SrTe3 (space group P-421m) by PBEsol → second-order elastic constant C13 22.09 GPa, second-order elastic constant C33 66.85 GPa, second-order elastic constant C44 23.73 GPa, VRH Poisson's ratio 0.253, polycrystalline longitudinal sound velocity 3.230 km s⁻¹, transverse wave speed c_T in a polycrystalline solid 1.857 km s⁻¹
K2SCl4Br2 (space group I4/m) by PBEsol → second-order elastic constant C13 12.20 GPa, second-order elastic constant C33 21.69 GPa, second-order elastic constant C44 7.08 GPa, VRH Poisson's ratio 0.311, polycrystalline longitudinal sound velocity 2.906 km s⁻¹, transverse wave speed c_T in a polycrystalline solid 1.522 km s⁻¹
La2SbSe (space group P4/mmm) by LDA → second-order elastic constant C13 16.14 GPa, second-order elastic constant C33 184.9 GPa, second-order elastic constant C44 21.67 GPa, VRH Poisson's ratio 0.272, polycrystalline longitudinal sound velocity 4.295 km s⁻¹, transverse wave speed c_T in a polycrystalline solid 2.405 km s⁻¹
CsKSe (space group P4/nmm) by PBEsol → second-order elastic constant C13 12.85 GPa, second-order elastic constant C33 28.13 GPa, second-order elastic constant C44 5.97 GPa, median photon energy of the optical transitions 5.098 eV, VRH Poisson's ratio 0.308, polycrystalline longitudinal sound velocity 2.642 km s⁻¹
defect chalcopyrite magnesium gallium selenide by PBEsol → second-order elastic constant C13 31.03 GPa, second-order elastic constant C33 52.13 GPa, second-order elastic constant C44 29.74 GPa, VRH Poisson's ratio 0.272, polycrystalline longitudinal sound velocity 3.659 km s⁻¹, transverse wave speed c_T in a polycrystalline solid 2.047 km s⁻¹
Sc2OS (space group R-3m) by PBEsol → second-order elastic constant C13 91.08 GPa, second-order elastic constant C33 231.1 GPa, second-order elastic constant C44 103.2 GPa, direction-averaged Drude plasma frequency 1.702 eV, ab-plane unscreened plasma frequency 1.902 eV, ρ × λ (directional average) 58.31 10⁻¹⁶ Ω m²
Na2AlH5 (space group P4/mmm) by PBEsol → second-order elastic constant C13 9.26 GPa, second-order elastic constant C33 89.20 GPa, second-order elastic constant C44 2.00 GPa, VRH Poisson's ratio 0.345
MgInAlTe4 (space group I-4) by r2SCAN → second-order elastic constant C13 21.16 GPa, second-order elastic constant C33 41.27 GPa, second-order elastic constant C44 21.45 GPa, VRH Poisson's ratio 0.261, polycrystalline longitudinal sound velocity 3.209 km s⁻¹, transverse wave speed c_T in a polycrystalline solid 1.825 km s⁻¹
ScGa3C3 (space group P63/mmc) by PBEsol → second-order elastic constant C13 64.72 GPa, second-order elastic constant C33 269.4 GPa, second-order elastic constant C44 114.5 GPa, VRH Poisson's ratio 0.193, polycrystalline longitudinal sound velocity 7.604 km s⁻¹, transverse wave speed c_T in a polycrystalline solid 4.690 km s⁻¹
ScPt2In (space group P4/mmm) by PBEsol → second-order elastic constant C13 119.0 GPa, second-order elastic constant C33 254.8 GPa, second-order elastic constant C44 60.54 GPa, direction-averaged Drude plasma frequency 5.005 eV, ab-plane unscreened plasma frequency 6.007 eV, Drude plasma frequency for light polarized along c 1.724 eV
La2Zr2O5Te2 (space group I4/mmm) by PBEsol → second-order elastic constant C13 54.71 GPa, second-order elastic constant C33 73.92 GPa, second-order elastic constant C44 32.78 GPa, VRH Poisson's ratio 0.266, polycrystalline longitudinal sound velocity 4.763 km s⁻¹, transverse wave speed c_T in a polycrystalline solid 2.688 km s⁻¹
SrCu2Al (space group R-3m) by PBEsol → second-order elastic constant C13 17.42 GPa, second-order elastic constant C33 88.94 GPa, second-order elastic constant C44 13.92 GPa, VRH Poisson's ratio 0.281, polycrystalline longitudinal sound velocity 4.494 km s⁻¹, transverse wave speed c_T in a polycrystalline solid 2.478 km s⁻¹
KIrSe2 (space group R-3m) by PBEsol → second-order elastic constant C13 36.81 GPa, second-order elastic constant C33 65.56 GPa, second-order elastic constant C44 29.64 GPa, VRH Poisson's ratio 0.266, polycrystalline longitudinal sound velocity 3.854 km s⁻¹, transverse wave speed c_T in a polycrystalline solid 2.177 km s⁻¹
Mn4Pt3Ni (space group P4/mmm) by PBEsol → second-order elastic constant C13 167.2 GPa, second-order elastic constant C33 235.7 GPa, second-order elastic constant C44 115.3 GPa, largest local spin magnetic moment μ_spin 3.842 μ_B, VRH Poisson's ratio 0.321, polycrystalline longitudinal sound velocity 4.608 km s⁻¹
PtPd2Au (space group C2/m) by PBEsol (remark: doubtful: it relaxed to a cell whose proportions differ from the given one's by over 8%) → second-order elastic constant C13 161.4 GPa, second-order elastic constant C33 315.7 GPa, second-order elastic constant C44 44.51 GPa, VRH Poisson's ratio 0.383, polycrystalline longitudinal sound velocity 4.200 km s⁻¹, transverse wave speed c_T in a polycrystalline solid 1.832 km s⁻¹
Ba2BiH (space group P4/nmm) by r2SCAN → second-order elastic constant C13 11.37 GPa, second-order elastic constant C33 75.35 GPa, second-order elastic constant C44 15.67 GPa, VRH Poisson's ratio 0.220, polycrystalline longitudinal sound velocity 3.079 km s⁻¹, transverse wave speed c_T in a polycrystalline solid 1.844 km s⁻¹
WVSe2Te2 (space group P3m1) by rVV10 → second-order elastic constant C13 13.10 GPa, second-order elastic constant C33 51.77 GPa, second-order elastic constant C44 10.51 GPa, largest local spin magnetic moment μ_spin 0.880 μ_B, VRH Poisson's ratio 0.260
Ti2ZnGe (space group I4/mmm) by HSE06 → second-order elastic constant C13 89.30 GPa, second-order elastic constant C33 211.3 GPa, second-order elastic constant C44 113.9 GPa, VRH Poisson's ratio 0.256, polycrystalline longitudinal sound velocity 6.037 km s⁻¹, transverse wave speed c_T in a polycrystalline solid 3.457 km s⁻¹
LaPdNiZn (space group R3m) by HSE06 → second-order elastic constant C13 56.13 GPa, second-order elastic constant C33 121.0 GPa, second-order elastic constant C44 24.78 GPa, VRH Poisson's ratio 0.339, polycrystalline longitudinal sound velocity 3.914 km s⁻¹, transverse wave speed c_T in a polycrystalline solid 1.932 km s⁻¹
Sr3Bi2S4Te2 (space group R-3m) by rVV10 → second-order elastic constant C13 26.40 GPa, second-order elastic constant C33 53.54 GPa, second-order elastic constant C44 25.69 GPa, VRH Poisson's ratio 0.254
RbZnCoH6 (space group P312) by r2SCAN → second-order elastic constant C13 15.75 GPa, second-order elastic constant C33 61.30 GPa, second-order elastic constant C44 10.63 GPa, VRH Poisson's ratio 0.294, polycrystalline longitudinal sound velocity 4.350 km s⁻¹, transverse wave speed c_T in a polycrystalline solid 2.349 km s⁻¹
Al4P3As (space group I-42m) by PBEsol → second-order elastic constant C13 63.31 GPa, second-order elastic constant C33 122.5 GPa, second-order elastic constant C44 57.45 GPa, VRH Poisson's ratio 0.275, empirical-model Hv 6.656 GPa, polycrystalline longitudinal sound velocity 7.222 km s⁻¹
V2AlN (space group R-3m) by PBEsol → second-order elastic constant C13 116.5 GPa, second-order elastic constant C33 359.1 GPa, second-order elastic constant C44 15.33 GPa, VRH Poisson's ratio 0.369
FePdAl2 (space group P4/mmm) by HSE12s → second-order elastic constant C13 106.2 GPa, second-order elastic constant C33 332.9 GPa, second-order elastic constant C44 112.7 GPa, VRH Poisson's ratio 0.253, polycrystalline longitudinal sound velocity 6.745 km s⁻¹, transverse wave speed c_T in a polycrystalline solid 3.880 km s⁻¹